First-principles data

Q: What does r2SCAN give for Nb$_2$B$_3$ (Cmcm, orthorhombic)?
A: The mean linear thermal expansion at 300 K is 5.5 ppm/K, the mean linear thermal expansion from 300 to 1000 K is 7.0 ppm/K, the fully quasi harmonic thermal expansion at 300 K is 5.6 ppm/K, the mean Gruneisen parameter at 300 K is 1.63, the thermal pressure at 300 K is 4.6 MPa/K and the zero point swelling is 0.70 % of volume.